Simulation summary

compound	symmetry	theory	maximum ρλ over the transport axes [×10⁻¹⁶ Ω m²]
AgPdTe4	P2/m	r2SCAN+rVV10	25.3
YScGa4	Immm	r2SCAN	19.9